Simulation summary

At the r²SCAN+rVV10 level, Fr2LaInCl6 [Fm-3m] shows a d_NN(La–Cl) of 2.76 angstrom, a d_NN(In–Cl) of 2.99 angstrom and a d_NN(Fr–Cl) of 4.07 angstrom.